Within DFT (PBEsol), Ti2Nb2CN3 [Pmmm] is found to have a cell volume (8 atoms) of 80.86 Å³ and a volume per atom of 10.11 Å³.
Within DFT (r2SCAN), tetragonal IrLa₅S₄ [I4/mmm, #139] is found to have a cell volume (Z = 2) of 517.4 Å³.
cubic perovskite KO₃Ta was studied in hybrid DFT (HSE06), where its cell volume (Z = 1) equals 63.34 Å³ and its volume per atom equals 12.67 Å³.
monoclinic ordered ZrTe₂.₅S₀.₅ [Pm, #6] was studied in r2SCAN+D4, where its cell volume equals 232.3 Å³ and its number of atoms in the cell equals 8.
Within DFT (r2SCAN), Ho4PdGa12 [Im-3m] is found to have a cell volume of 620.8 Å³, a number of atoms in the cell of 34 and a volume per atom of 18.26 Å³.
Within BEEF-vdW, monoclinic Pt₂S₃Se₂TaTe [Cm, #8] is found to have a cell volume of 417.1 Å³ and a number of atoms in the cell of 18.
rhombohedral As₃S₄Sc₈Se [R3̄m, #166] was studied in DFT (r2SCAN), where its cell volume (hexagonal axes) equals 915.8 Å³, its number of atoms in the cell equals 48 and its volume per atom equals 19.08 Å³.
tetragonal Pd₃Sr₅ [I4/mcm, #140] was studied in DFT (r2SCAN), where its cell volume (32 atoms) equals 1002 Å³ and its volume per atom equals 31.30 Å³.